Computed values

According to r2SCAN meta-GGA, TiTa₄W₃(011) surface (#47) (terminated by TaW over TaW and TaW and, on the other side, terminated by TiTa over TaW) has a mean surface energy of 3.06 J/m² and a mean tensile surface stress averaged over directions of 2.5 N/m.